DFT results

Q: What does DFT (r2SCAN) give for B2 Cu3 Lu1 O6 in R3̄?
A: The unit cell volume (hexagonal axes) is 396.4 Å³ and the number of formula units Z is 3.

Task: estimate the PET-OMat-S (machine-learned potential) result for Be1 Hg3 Te4 in I4̄2m.
Answer: unit cell volume 522.6 Å³ and number of atoms in the cell 16

Task: estimate the MACE-MPA-0+D3(BJ) (machine-learned potential) result for YBiSbO4Br in I4/mmm.
Answer: unit cell volume (32 atoms) 530.5 Å³ and volume per atom 16.58 Å³

Task: estimate the BLYP result for 1T-titanium disulfide (remark: it relaxed far from the starting structure).
Answer: cell volume (3 atoms) 121.6 Å³ and volume per atom 40.55 Å³

Task: estimate the hybrid DFT (HSE06) result for Cd1 Mg3 O8 Sn2 in Pm.
Answer: conventional cell volume 161.7 Å³ and number of atoms in the cell 14

Q: What does DFT (PBEsol) give for Mg4Pt5ZnGe5 in I-4?
A: The unit cell volume (30 atoms) is 540.6 Å³.

Q: What does DFT (r2SCAN) give for Be1 O5 Zn4 in R3̄m?
A: The cell volume (hexagonal axes, Z = 3) is 301.5 Å³.

Task: estimate the r2SCAN+U result for F8 Sn2 Tl1 V1 in P1̄.
Answer: cell volume (Z = 1) 196.4 Å³ and volume per atom 16.37 Å³

Q: What does MACE-MPA-0 (machine-learned potential) give for C1 N3 Ta2 W2 in P3m1?
A: The unit cell volume (8 atoms) is 84.31 Å³.

Q: What does DFT (r2SCAN) give for fluorite-type cobalt disilicide in Fm3̄m?
A: The unit cell volume (Z = 4) is 150.0 Å³.

Task: estimate the DFT (r2SCAN) result for TmAgGe in P-62m.
Answer: cell volume V 178.7 Å³ and number of atoms in the cell 9

Task: estimate the Stillinger-Weber (force field) result for Hg1 S1 Se1 Zn1 in P3m1.
Answer: cell volume V 96.05 Å³ and number of formula units Z 1

Q: What does DFT (r2SCAN) give for Cu3SbSe4 in I-42m?
A: The conventional cell volume is 362.1 Å³ and the number of formula units Z is 2.

Q: What does optB86b-vdW give for α-hafnium nitride iodide?
A: The cell volume (Z = 2) is 143.0 Å³ and the volume per atom is 23.83 Å³.

Task: estimate the r2SCAN+U+rVV10 result for titanium trifluoride (TiF₃) in C2/c.
Answer: cell volume (Z = 4) 205.8 Å³ and volume per atom 12.86 Å³

Task: estimate the DFT (PBE) result for Hg1 S2 Zn1 in P3m1.
Answer: volume of the unit cell 94.23 Å³ and number of atoms in the cell 4